Simulation summary

1. V4SnO12 (C2, No. 5): r²SCAN static relative permittivity 8
2. BeCd4Te5 (I-4, No. 82): r²SCAN and r²SCAN+rVV10 static relative permittivity 10
3. RuBaSbO6 (P312, No. 149): r²SCAN and HSE06 static relative permittivity 12
4. TiZnF6 (R-3, No. 148): r²SCAN static relative permittivity 9
5. LiAlTe2 (I-42d): PBEsol static relative permittivity 8
6. Ag3ScIn2Te6 (C2): r²SCAN+D3(BJ) (remark: doubtful) static relative permittivity 11
7. α-Cu2P2O7 (C2/c, No. 15): r²SCAN and HSE06 static relative permittivity 7
8. MnZnSiO4 (Cmcm, No. 63): r²SCAN+U and HSE06 static relative permittivity 11
9. Sr2CuO6H6 (P21/c, No. 14): r²SCAN and HSE06 static relative permittivity 11
10. quadruple perovskite YCu3Fe4O12 (Im-3): r²SCAN+U and PBEsol+U static relative permittivity 36
11. ZrRb2Cl4Br2 (I4/m, No. 87): PBEsol static relative permittivity 7
12. NaFe(SO4)F·2H2O (P21/m): r²SCAN+U and HSE06 static relative permittivity 8